DFT results

EuInO$_2$Cl (space group No. 63)
functional: PBE+U
unit cell volume (20 atoms): 435.0 Å³

lithium nickel oxide Li$_5$NiO$_4$ (space group No. 41)
functional: r2SCAN meta-GGA
unit-cell volume: 374.4 Å³
number of formula units Z: 4

cristobalite-like BPO$_4$
functional: HSE06 hybrid DFT
unit cell volume (Z = 2): 128.5 Å³

Ti-Ta-Cu compound TiTaCu (space group No. 129)
functional: GGA-PBEsol
volume of the unit cell: 90.81 Å³
number of atoms in the cell: 6

ZnPbPSb (space group No. 24)
functional: GGA-PBEsol
unit cell volume (Z = 4): 440.2 Å³

indium vanadium bromide InVBr$_3$ (space group No. 63)
functional: r²SCAN+rVV10
cell volume (Z = 4): 570.0 Å³

rock salt TaC (space group No. 225)
functional: PW91
volume of the conventional unit cell: 90.26 Å³
number of atoms in the cell: 8
volume per atom: 11.28 Å³

lanthanum aluminum oxide LaAl$_3$O$_6$ (space group No. 36)
functional: r²SCAN+rVV10
cell volume V: 1415 Å³
number of formula units Z: 12

zinc selenide ZnSe (space group No. 180)
functional: rVV10
unit cell volume: 129.9 Å³
number of atoms in the cell: 6

trigonal BaSi$_2$
functional: vdW-DF-C09
cell volume: 75.20 Å³
number of formula units Z: 1

radium gallium oxide Ra$_5$Ga$_6$O$_{14}$ (space group No. 36)
functional: HSE06 hybrid DFT
unit-cell volume (Z = 4): 1706 Å³
volume per atom: 17.06 Å³

indium aluminum selenide InAlSe$_3$ (space group No. 36)
functional: r²SCAN+rVV10
cell volume: 513.8 Å³
number of formula units Z: 4